Sr$_{3}$Pd$_{3}$Ga$_{2}$ (No. 62)
functional: r²SCAN
states at the Fermi level per eV per atom of its element (Sr 4d): 0.31
states at the Fermi level per eV per atom of its element (Pd 4d): 0.11
states at the Fermi level per eV per atom of its element (Ga 4s): 0.031
states at the Fermi level per eV per atom of its element (Ga 4p): 0.50

Ni$_{2}$B (No. 12)
functional: r²SCAN
states at the Fermi level per eV per atom of its element (Ni 3d): 0.50
states at the Fermi level per eV per atom of its element (B 2p): 0.18